Formula & Space group & Case & Theory & Calculated band-gap energy [eV] & measured \\
\hline
monoclinic Ag1 In1 O8 S2 & C2/m, no. 12 & start: r²SCAN & GW (G₀W₀@r²SCAN) & 5.84 & - \\
triclinic C$_4$H$_{10}$N$_4$S$_2$ & P-1, no. 2 & under an applied pressure of 4 GPa & CAM-B3LYP & 7.58 & - \\
B2 barium telluride & - & (001) biaxial strain, ε = -1% & HSE06 & 1.43 & - \\
NaSc(CN2)2 & Pbcn & - & HSE06 & 4.41 & - \\
tetragonal intermetallic Mg$_2$ScCu$_3$ & P4/mmm, no. 123 & lattice fixed to that of Mg$_2$ScPd$_3$ & HSE12 & 0.00 & - \\
Nb2MoO8 & Cmm2 & at 5 GPa & GW (G₀W₀@r²SCAN) & 2.46 & - \\
SrCa2LaRh & P4/mmm & - & HISS & 0.00 & - \\
NiAs-type aluminum arsenide & P6$_3$/mmc, no. 194 & (0001) biaxial strain, ε = +2% & HSE06 & 0.00 & unstrained AlAs (F-43m): band gap = 2.16 eV (approximate) \\
Ta4Nb3 & P6/mmm & on the lattice of Ta4V3 & r2SCAN & 0.00 & - \\
B20 MnSi & P213 & +0.75% biaxial strain in the (001) plane & r2SCAN & 0.00 & unstrained MnSi (P213): band gap = 0 eV (a metal, no gap) \\
orthorhombic As3 Ge3 Rb1 & Pnma, no. 62 & - & HSE06 & 1.23 & - \\
BaSrCdP2 & Cmc2_1, no. 36 & on the lattice of BaSrZnP2 & HSE06 & 1.62 & - \\
monoclinic barium aluminate & C2, no. 5 & - & MS0 & 4.59 & BaAl2O4 (P63): band gap = 5.8 eV (approximate) \\
monoclinic magnesium bismuth oxide (MgBi$_2$O$_4$) & C2/m, no. 12 & (010) surface, thickness t = 6.7 Å & PBEsol & 2.24 & - \\
monoclinic Cd2 K2 S1 Se2 & C2/m, no. 12 & - & HSE06 & 2.33 & - \\
tetragonal intermetallic VNi$_2$Zn & P4/mmm, no. 123 & - & HISS & 0.00 & - \\